Calculations on hexagonal BiAlO3 in P63/mmc with r2SCAN yield a conventional cell volume of 128.0 Å³ and a number of atoms in the cell of 10.

Calculations on tetragonal AlV2O4 in I41/amd with r2SCAN yield a unit cell volume (28 atoms) of 280.3 Å³.

Calculations on Mg2Cd3ZnTe6 in C222 with PBE yield a unit cell volume (24 atoms) of 826.8 Å³.

Calculations on hexagonal NbC2 in P6/mmm with r2SCAN yield a cell volume (Z = 1) of 27.89 Å³ and a volume per atom of 9.296 Å³.

Calculations on tetragonal YHfZn2 in P4/mmm with PBEsol yield a unit-cell volume (Z = 1) of 77.41 Å³.

Calculations on BiSF in Pnma with MACE-MPA-0+D3(BJ) (machine-learned potential) yield a volume of the unit cell (Z = 4) of 218.6 Å³ and a volume per atom of 18.22 Å³.

With PET-MAD-S 1.6 (machine-learned potential), we obtain for tetragonal Cd3Hg2Te5 in I-4m2 a unit cell volume of 706.6 Å³ and a number of atoms in the cell of 20.

With MACE-MPA-0 (machine-learned potential), we obtain for triclinic BeZnSi2As4 in P1 a unit-cell volume of 500.5 Å³, a number of formula units Z of 3 and a volume per atom of 20.85 Å³.

With optB88-vdW, we obtain for orthorhombic NaAcPb2Se2S2 in Imm2 a unit cell volume of 453.5 Å³, a number of atoms in the cell of 16 and a volume per atom of 28.34 Å³.

With PBEsol, we obtain for trigonal HgS in P3121 a unit cell volume of 123.6 Å³ and a number of formula units Z of 3.

Calculations on tetragonal Tl2MnBr2Cl4 in I4/mmm with r2SCAN yield a volume of the conventional unit cell (Z = 2) of 487.6 Å³.

With r2SCAN+rVV10, we obtain for monoclinic Rb2Sc2UTe6 in C2/m a volume of the unit cell of 821.3 Å³ and a number of formula units Z of 2.